Computed values

AuPS2 (Cm) by DFT (LDA) -> average volume per atom 20 Å³ per atom
Ba3Zn6Si4TeO20 (C2/m) by DFT-r2SCAN -> n-type DOS effective mass 0.45 m_e, 300 K effective density of conduction-band states NC 7.5e+18 cm⁻³, splitting between the lowest and second-lowest conduction bands 1.60 eV, mh* 4.7 m_e, valence band DOS mass 4.5 m_e, effective density of states in the valence band at 300 K 2.4e+20 cm⁻³
Rb3K2TeO6 (C2/m) by DFT-HSE06 -> calculated minimum vertical gap between the valence and conduction bands 0.66 eV
Ca2(O2)F2 (C2/m), (11-1) surface, ending in F over O by DFT-r2SCAN -> surface energy per unit area 0.6 J/m^2
La2RuPt3Al4 (P-4m2) by DFT-r2SCAN -> maximum ρλ over the transport axes 25.9 ×10⁻¹⁶ Ω m²
Sc3IrO(132) surface (Cmcm) by DFT-r2SCAN -> surface energy per unit area 1.4 J/m^2
YAuAl4Si2 (R-3m) by DFT-r2SCAN -> average volume per atom 19 Å³ per atom
Y3ScAl8 (P3m1) by DFT-r2SCAN -> interband part of Im ε(ω) at a photon energy of 3 eV 19, interband part of Im ε(ω) at a photon energy of 5 eV 7.9
NaCuPO4 (P212121), at 300 K by DFT-r2SCAN -> κL along a in a single 100 nm grain 1.7 W m⁻¹ K⁻¹, intragranular κ_lat along the b axis (grain size 100 nm) 1.1 W m⁻¹ K⁻¹, intragrain lattice thermal conductivity along c for a grain size of 100 nm 1.6 W m⁻¹ K⁻¹
Li2CaCeBr8 (P-1) by r²SCAN+rVV10 -> energy offset between the first and second valence bands 0.03 eV
ScMnCu4Al2 (P4/mmm) by r²SCAN + spin-orbit coupling -> orbital magnetic moment of scandium with spins along c 0.003 μB, Sc orbital moment for magnetization along the a axis -0.001 μB
Sc3ZnGa3 (C2/m) by DFT-r2SCAN -> density of states at the Fermi level 0.48 per eV per atom